Computed values

crystal  symmetry  system  theory  single-atom copper binding energy in the host [eV]  relaxation volume Ω_rel of an interstitial copper atom [Å3]  M_tot(host cell + one Cu atom) − M_tot(host cell) [μB]
GaGe2Sb  I-42d  interstitial Cu  r²SCAN+rVV10  -1.64  12.2  0.00